1. Cd4Se3S (Pmn21), Fe on Cd's site, site 2a at 0 0.83 0.48, in the growth that favours it most: r2SCAN+rVV10 with HSE06 band edges formation energy with Fermi level in mid gap 0.41 eV
2. Sr4N2HBr (R-3m): r²SCAN mean phonon frequency (Sr) 129 cm-1, mean phonon frequency (N) 320 cm-1, mean phonon frequency (H) 595 cm-1, mean phonon frequency (Br) 99 cm-1